| crystal | symmetry | theory | ionic permittivity |
|---|---|---|---|
| NiGeO2 | P1 | r2SCAN+U and HSE06 | 12.7 |